HfTa2Rh3Zn6 (space group Cmm2) by PET-MAD-S 1.6 (machine-learned potential) -> cell volume V 361.6 Å³, number of atoms in the cell 24
TiNbCN (space group P3m1) by PET-MAD-S 1.6 (machine-learned potential) -> cell volume V (Z = 2) 86.31 Å³
CuW3TeI5 (space group P-1) by r2SCAN+rVV10 -> cell volume V 605.4 Å³, number of atoms in the cell 20
Ti4SiN3 (space group P63/mmc) by DFT (r2SCAN) -> cell volume V (Z = 2) 174.1 Å³, volume per atom 10.88 Å³
NiAl4 (space group C2/m) by DFT-PBE -> cell volume V 146.5 Å³, number of formula units Z 2
ordered Cs1.5Rb0.5GeCl3Br (space group Amm2) by DFT-PBEsol -> cell volume V (28 atoms) 935.4 Å³
TaSn2Se6 (space group P-3m1) by DFT (LDA) -> cell volume V 209.2 Å³, number of formula units Z 1
zinc-blende GaN by Stillinger-Weber (force field) -> cell volume V 91.87 Å³, number of formula units Z 4
SnGe4SSe4 (space group R3m) by DFT (r2SCAN) -> cell volume V (hexagonal axes, 30 atoms) 725.7 Å³, volume per atom 24.19 Å³
GdCCl (space group C2/m) by r2SCAN+rVV10 -> cell volume V 243.8 Å³, number of atoms in the cell 12, volume per atom 20.32 Å³
Ta3VO8 (space group Cm) by DFT (r2SCAN) -> cell volume V 313.9 Å³, number of atoms in the cell 24, volume per atom 13.08 Å³
TaNi2Sn (space group Fm-3m) by DFT (r2SCAN) -> cell volume V (Z = 4) 231.0 Å³
ThCr2Si2-type SmIr2Si2 by DFT (r2SCAN) -> cell volume V 167.6 Å³, number of atoms in the cell 10
Cs3RbI4 (space group Pm-3m) by DFT-PBEsol -> cell volume V 434.5 Å³, number of formula units Z 1, volume per atom 54.32 Å³
Pb2TiBiSe6 (space group R-3) by DFT (r2SCAN) -> cell volume V (hexagonal axes) 857.3 Å³, number of formula units Z 3
ordered Mg0.125Hg0.875Te (space group R3m) by r2SCAN+rVV10 -> cell volume V (hexagonal axes, 48 atoms) 1660 Å³, volume per atom 34.58 Å³
TaNb5C4 (space group C2/m) by DFT (r2SCAN) -> cell volume V 260.8 Å³, number of formula units Z 2
Sc2CoIn (space group Cmmm) by DFT-PBEsol -> cell volume V (8 atoms) 145.8 Å³
IrPtNiAl3 (space group P4mm) by PET-OMat-S (machine-learned potential) -> cell volume V (6 atoms) 81.06 Å³
Hg2CdTe3 (space group Imm2) by Stillinger-Weber (force field) -> cell volume V 405.5 Å³, number of atoms in the cell 12
Sr2PbO4-type Cd2SnO4 by PBEsol+D3 -> cell volume V (14 atoms) 177.9 Å³, volume per atom 12.71 Å³
Li2Sr3CaY2Mg10N12 (space group C2/m) by DFT (r2SCAN) -> cell volume V 802.2 Å³, number of formula units Z 2
Al5P2As2Sb (space group R3m) by SevenNet-l3i5 (machine-learned potential) -> cell volume V (hexagonal axes) 705.4 Å³, number of atoms in the cell 30
L10 TiRh by MACE-MPA-0 (machine-learned potential) -> cell volume V (Z = 1) 29.84 Å³, volume per atom 14.92 Å³